Simulation summary

At the r²SCAN+U level, Mg₂FeTa₂O₈ (C2/c, #15) shows an EFG Vzz (Mg) of 1.54 ×10²¹ V/m², a magnesium electric field gradient (EFG) asymmetry parameter of 0.57, an absolute value of eQV_zz/h at the magnesium nucleus of 7.43 MHz, a highest nuclear quadrupole resonance frequency of magnesium of 2.11 MHz, an EFG Vzz (Fe) of 16.1 ×10²¹ V/m² and an iron electric field gradient (EFG) asymmetry parameter of 0.18.
At the TM level, MgIn₂Se₄ (I422, #97) (at 4 GPa) shows a photon energy at which the absorption coefficient reaches 10 μm⁻¹ of 2.199 eV, an optical reflectivity at a wavelength of 589 nm of 35.44 %, a refractive index at 589 nm of 3.913, an extinction coefficient k at 589 nm of 0.329, a refractive index at 193 nm of 1.737 and an extinction coefficient k at 193 nm of 2.276.
At the r²SCAN+rVV10 level, C10H10Cl2 (P21) shows an E_form of -0.12 eV per atom.
At the r2SCAN level, V₂IrGe (P2₁/m, #11) shows a DOS at EF of 0.58 per eV per atom.
At the HSEsol level, Ag₈Mg₁₆Ga₇SbTe₃₂ (I4̄2m, #121) (ISPIN = 1) shows a calculated bandgap of 1.37 eV.
At the HSE06 level, Fr2KNiF6 (I4/mmm) shows a calculated direct band gap of 3.13 eV and a calculated band gap with SOC of 3.10 eV.
At the r2SCAN level, Ba₃Pt₃Zn₂ (Cmcm, #63) shows a mean Bader atomic volume of barium of 27.7 Å³, a mean Bader atomic volume of platinum of 32.4 Å³ and a mean Bader atomic volume of zinc of 18.6 Å³.
At the r2SCAN level, Na₃Si₁₇ (Fd3̄m, #227) shows a colour parameter L* of 62, a CIELAB a* of -3, a b* coordinate in CIELAB colour space of -11 and a CIELAB chroma C* of 11.
According to r²SCAN shifted to the HSE06 gap + spin-orbit coupling, LiGeSbTe3 (P3m1) has a n(0) of 5.11, an ε_inf of 26.1, a refractive index at 589 nm of 6.15, a Δn(λ → ∞) of 0.578, a birefringence (λ = 589 nm) of 1.628 and a threshold energy for direct absorption of 1 per micrometer of 0.78 eV.
At the r2SCAN level, SrAg₂AlSi (Imm2, #44) shows an E_form of -0.30 eV per atom.
At the r²SCAN+DMFT at 600 K with a fixed double counting, paramagnetic level, Co2HfSi (Fm-3m) (double counting: fixed, kelvin: 600) shows a DMFT gap in the paramagnetic phase of 0.0 eV.
According to r2SCAN, Ni₂B (P1̄, #2) has a 3d-projected local density of states at the Fermi level per eV per nickel atom of 0.51 and a 2p-projected local density of states at the Fermi level per eV per boron atom of 0.21.
According to r2SCAN, Y₅MgAl₃ (P6₃/mcm, #193) has an ε2^inter(0.5 eV) of 49, an ε2^inter(0.75 eV) of 39, an ε2^inter(1 eV) of 41, an ε2^inter(1.25 eV) of 31, an ε2^inter(1.5 eV) of 24 and an ε2^inter(2 eV) of 12.
At the r²SCAN+rVV10 shifted to the HSE06 gap level, K₂MgSnPo₄ (I4̄2m, #121) shows a n(0) of 2.86, an ε_inf of 8.20, a refractive index at 589 nm of 4.07, a Δn(λ → ∞) of 0.338, a birefringence (λ = 589 nm) of 0.607 and a threshold energy for direct absorption of 1 per micrometer of 1.87 eV.
According to r²SCAN+rVV10 with HSE06 band edges, a Sb atom occupying a Sn lattice site in BiSnBS₄ (P2₁, #4) (Δμ at the growth limit of lowest defect ΔHf) has a ΔHf (EF = E_VBM + Eg/2) of 0.42 eV.
As measured, CuFeO2 (delafossite, R-3m) has a density of 5.41 g/cm³ (natural mineral). According to r²SCAN+U, CuFeO₂ (R3̄m, #166) has a crystal density of 5.48 g cm⁻³ and a decomposition energy ΔEd (compound minus competing phases) of 8 meV/atom.
At the r²SCAN+rVV10 level, AgSbSBr₂ (Cmcm, #63) shows a shortest Ag–S bond length of 2.52 Å, a shortest Sb–S bond length of 2.57 Å and a shortest Sb–Br bond length of 2.86 Å.
According to r²SCAN+rVV10, Sr₂MnAs₂ (Cmc2₁, #36) has an electron DOS effective mass of 0.63 m_e, a conduction-band effective DOS at 300 K of 1.3e+19 cm^-3, an energy offset of the next same-spin conduction band of 0.25 eV, a valence-band hole effective mass of 1.9 m_e, a mh* (DOS) of 2.1 m_e and a Nv at 300 K of 7.7e+19 cm^-3.
According to r²SCAN+rVV10 with HSE06 band edges, the rutile IrO₂ (110)/tetragonal Sr₃Ti₂O₇ (001) interface (remark: this method failed a lab check: a barrier's change between two metals on one substrate) has an electron Schottky barrier of 1.23 eV and a hole Schottky barrier of 2.23 eV.
When Ca2Si2O5(OH)2·H2O (Fdd2) is measured, the density is 2.69 g/cm³ (suolunite, calculated from X-ray cell). According to r2SCAN, suolunite (Ca₂Si₂O₅(OH)₂·H₂O) has a formation energy relative to the convex hull of 0.0 meV/atom, a cohesive energy of 5.29 eV per atom and a crystal density of 2.72 g cm⁻³.
According to r²SCAN with HSE06 band edges, TaPt₂ in contact with ZnO (0001̄) (remark: this method failed its lab check) has an electron Schottky barrier of 0.18 eV and a hole Schottky barrier of 2.32 eV.
According to r2SCAN, Ba6Tc2ON6 (R-3) has an EFG Vzz (Ba) of 7.55 ×10²¹ V/m², a barium electric field gradient (EFG) asymmetry parameter of 0.90, an absolute value of eQV_zz/h at the barium nucleus of 43.1 MHz, a highest nuclear quadrupole resonance frequency of barium of 24.3 MHz, an EFG Vzz (Tc) of 23.9 ×10²¹ V/m² and a technetium electric field gradient (EFG) asymmetry parameter of 0.12.
At the r²SCAN+rVV10 level, glassy 80.2TiO₂–16.2Nb₂O₅–3.6Ta₂O₅ (mol%) (remark: a learned potential made the glass) shows a minimum thermal conductivity κ_min at 300 K from the Cahill model of 1.0 W/m·K, a high-temperature amorphous limit of thermal conductivity (Cahill–Pohl) of 1.2 W/m·K, a longitudinal sound speed cL of 5.46 km/s and a transverse sound speed cT of 2.89 km/s.
At the r²SCAN+rVV10 shifted to the HSE06 gap level, C32H22O2 (P-1) shows a n (λ = 589 nm, E at 12° to a) of 1.78, a n(589 nm) at 33° from the b axis of 2.30 and a n (λ = 589 nm, E at 26° to c) of 3.16.
At the r2SCAN level, a neutral Zn vacancy (site 5 of 7) in CdZn7S6Se2 (P1) (32-atom cell) shows an average outward movement of the atoms coordinating the defect site of -0.069 Å and a displacement d_max of the most displaced host atom of 0.205 Å.
At the HSE06 + spin-orbit coupling level, holes in BaCa2MgSi2O8 (P-3m1) shows a thermoelectric power at 300 K and a carrier density of 1e+18 cm⁻³ of 646 μV K⁻¹, a thermoelectric power at 300 K and a carrier density of 1e+19 cm⁻³ of 448 μV K⁻¹, a thermoelectric power at 300 K and a carrier density of 1e+20 cm⁻³ of 256 μV K⁻¹ and a thermoelectric power at 300 K and a carrier density of 1e+21 cm⁻³ of 118 μV K⁻¹.
According to HSE06, NaFe₂Br₈ (P1̄, #2) has a calculated bandgap of 1.49 eV.
According to r²SCAN+U+rVV10, FrTiI₃ (C2/m, #12) has a magnitude of ms(Ti) with SOC of 1.69 μ_B.
According to r2SCAN, HfTi3P2 (I4mm) has a C33 of 324.7 GPa, a C44 of 85.35 GPa, a ν (Hill average) of 0.268, an aggregate compressional wave velocity VP of 6.378 km/s, a S-wave velocity of the polycrystalline material of 3.594 km/s and a θD from the mean sound velocity of 478.5 K.
According to r2SCAN, Ca4Mg3Al (P4/mmm) has a hyperbolic window width of 0.00 eV and an average interband contribution to Im(ε) in the 800–2500 nm range of 17.
According to r²SCAN+rVV10, AgMgGaSe₃ (Cm, #8) has an energy spacing of the two uppermost valence bands of 0.60 eV.
According to r2SCAN, Ti₂GeSi₃ (Pmmn, #59) (at T = 300 K) has a v_median of heat carriers along the axis of largest κ of 2.5 km/s and a median lifetime of heat-carrying phonons along the direction of highest thermal conductivity of 7.5 ps.